Computed values

## C$_{16}$H$_{17}$N$_3$O$_4$ (P$\bar{1}$), H vacancy, Wyckoff position 2i (0.19, 0.44, 0.7), chemical potentials set by the decomposition products
r2SCAN+rVV10 with HSE06 band edges results
E$_{form}$ (E$_F$ at midgap): 1.88 eV

## Y$_3$BiO$_3$ (C2/m), Y self-interstitial, growth conditions giving the lowest defect formation energy
r2SCAN with HSE06 band edges results
E$_{form}$ (E$_F$ at midgap): 4.31 eV